Calculated properties

Formula	Symmetry	Functional	Result
cubic MgYCu2	Fm-3m	PET-OMat-S (machine-learned potential)	unit-cell volume (16 atoms) 293.0 Å³
rhombohedral ZnCd3Te3Se	R3m	DFT (LDA)	unit-cell volume (hexagonal axes, 24 atoms) 715.9 Å³
monoclinic MgZnGeSe2S2	C2	DFT-PBEsol	unit-cell volume (Z = 2) 318.5 Å³
rock-salt lead polonide	-	r2SCAN+rVV10	unit-cell volume (Z = 4) 289.8 Å³; volume per atom 36.22 Å³
monoclinic OsSi2P4	Cm	DFT-r2SCAN	unit-cell volume (Z = 2) 229.6 Å³; volume per atom 16.40 Å³
rhombohedral Mg2Cd2BeTe5	R3m	DFT-PBEsol	unit-cell volume (hexagonal axes, 30 atoms) 942.6 Å³
rhombohedral GeI2 (germanium diiodide)	R-3m	rev-vdW-DF2	unit-cell volume (hexagonal axes) 323.5 Å³; number of formula units Z 3
orthorhombic Sb2Se3	Pnma	r2SCAN+D3(BJ)	unit-cell volume 554.2 Å³; number of formula units Z 4; volume per atom 27.71 Å³
orthorhombic CaSnBi2O8	Cmmm	SevenNet-l3i5+D3(BJ) (machine-learned potential)	unit-cell volume 334.1 Å³; number of formula units Z 2
Co8InGaAl6	Fmmm	DFT-r2SCAN	unit-cell volume (64 atoms) 752.0 Å³
tetragonal TeMoO6	P4/mmm	PET-MAD-S 1.6 (machine-learned potential)	unit-cell volume (Z = 1) 108.8 Å³; volume per atom 13.60 Å³
monoclinic SrCaCd4Sb4	C2/m	DFT-r2SCAN	unit-cell volume 598.0 Å³; number of formula units Z 2